Calculated properties

According to r2SCAN, YbPdSn (Pnma) has a unit cell volume of 264.1 Å³ and a number of atoms in the cell of 12. According to r2SCAN+U, MgCr<sub>3</sub>(SO<sub>4</sub>)<sub>3</sub>(SeO<sub>4</sub>)<sub>3</sub> (#1) has a volume of the conventional unit cell (34 atoms) of 447.1 Å³. According to rVV10, C<sub>4</sub>H<sub>12</sub>Br<sub>4</sub>FeAs (#216) has a cell volume (88 atoms) of 1307 Å³ and a volume per atom of 14.85 Å³. According to LDA, RuPdIrSi6 (P3m1) has a unit-cell volume of 135.4 Å³, a number of atoms in the cell of 9 and a volume per atom of 15.05 Å³. At the PET-MAD-S 1.6 (machine-learned potential) level, AuBe (P213) shows a unit cell volume of 103.8 Å³ and a number of formula units Z of 4. According to r2SCAN, Pb<sub>2</sub>TiZrO<sub>6</sub> (#123) has a unit cell volume of 133.7 Å³ and a number of atoms in the cell of 10. According to AM05, LaCu<sub>2</sub>InO<sub>4</sub> (#164) has a unit cell volume (8 atoms) of 127.8 Å³. At the PBE level, coloradoite (HgTe) shows a conventional cell volume of 295.3 Å³ and a number of formula units Z of 4. At the HSE06+D3 level, LiBe<sub>5</sub>NOF<sub>12</sub> (#1) shows a cell volume of 237.0 Å³ and a number of atoms in the cell of 20. According to PBE, Sr<sub>2</sub>ZrPbO<sub>6</sub> (#225) has a cell volume of 602.6 Å³ and a number of atoms in the cell of 40. At the MACE-MPA-0 (machine-learned potential) level, ordered Ta<sub>0.25</sub>Nb<sub>0.75</sub>Cr<sub>2</sub> (#156) shows a conventional cell volume (12 atoms) of 168.9 Å³. At the PBE level, ScInGa2O6 (Cm) shows a volume of the unit cell (Z = 2) of 248.4 Å³. According to MACE-MPA-0 (machine-learned potential), Na<sub>4</sub>RhO<sub>4</sub> (#87) has a unit cell volume of 247.1 Å³ and a number of atoms in the cell of 18. At the r2SCAN+rVV10 level, HfSe2S (P21/m) shows a unit-cell volume of 178.3 Å³, a number of atoms in the cell of 8 and a volume per atom of 22.29 Å³. At the r2SCAN level, YPt<sub>4</sub>In (#12) shows a cell volume V of 451.9 Å³, a number of formula units Z of 4 and a volume per atom of 18.83 Å³. At the vdW-DF-cx level, alpha-Hg shows a unit cell volume (hexagonal axes) of 72.72 Å³, a number of atoms in the cell of 3 and a volume per atom of 24.24 Å³. At the rVV10 level, Ti<sub>5</sub>SSe<sub>9</sub> (#156) shows a unit cell volume of 331.9 Å³ and a number of formula units Z of 1. According to SevenNet-0 (machine-learned potential), fluorite CdF2 (Fm-3m) has a volume of the conventional unit cell (12 atoms) of 164.9 Å³ and a volume per atom of 13.74 Å³. At the r2SCAN+rVV10 level, Bi2Sn3Te6 (R-3m) shows a volume of the unit cell (hexagonal axes, Z = 3) of 1096 Å³. At the PBE+D3(BJ) level, ordered Mo<sub>0.5</sub>W<sub>0.5</sub>S<sub>2</sub> (#12) shows a conventional cell volume of 416.3 Å³ and a number of atoms in the cell of 24. According to r2SCAN, Tc<sub>3</sub>Co<sub>4</sub>Si (#139) has a volume of the conventional unit cell of 195.4 Å³ and a number of atoms in the cell of 16. According to r2SCAN+U, MnSc<sub>2</sub>O<sub>4</sub> (#227) has a volume of the unit cell of 691.0 Å³ and a number of formula units Z of 8. According to LDA, scheelite SrWO4 (I41/a) has a unit-cell volume (24 atoms) of 328.8 Å³ and a volume per atom of 13.70 Å³. According to r2SCAN, rhombohedral MnSc8In22TcS48 (R3, rhombohedral) has a cell volume (hexagonal axes, 240 atoms) of 5239 Å³.